DFT results

Formula	Space group	Theory	Imaginary dielectric function ε$_{2}$ (interband only) at 0.5 eV	Imaginary dielectric function ε$_{2}$ (interband only) at 0.75 eV	Imaginary dielectric function ε$_{2}$ (interband only) at 1 eV	Imaginary dielectric function ε$_{2}$ (interband only) at 1.25 eV	Imaginary dielectric function ε$_{2}$ (interband only) at 1.5 eV	Imaginary dielectric function ε$_{2}$ (interband only) at 2 eV
orthorhombic yttrium indium silicide Y$_{4}$InSi$_{3}$	Pmm2	r²SCAN	25	26	20	14	10	12
LaBiSb	Cmcm	r²SCAN+rVV10	37	29	18	14	13	18